Crystal; Symmetry; Theory; Result
Ti6CO2; No. 58; r2SCAN; "wavelength of the reflectance dip 400 nm; reflectivity at the dip wavelength 45 %"
LaZrSb; No. 129; r2SCAN+rVV10; "magnitude of the La spin magnetic moment with spin-orbit coupling 0.22 Bohr magnetons; total spin magnetic moment with spin-orbit coupling 0.64 μB per formula unit"
BaAu2SnS4; No. 20; r2SCAN+rVV10; "average on-site force constant of Ba 52 N/m; average on-site force constant of Au 122 N/m; average on-site force constant of Sn 214 N/m; average on-site force constant of S 133 N/m"
TlAlSiO4; Pnma; r2SCAN; "electron density-of-states effective mass 0.53 m_e; conduction-band effective DOS at 300 K 9.8e+18 cm^-3; spacing of the two lowest CBs 0.89 eV; hole effective mass 4.1 m_e; hole DOS mass mdh 6.9 m_e; VB effective density of states at 300 K 4.6e+20 cm^-3"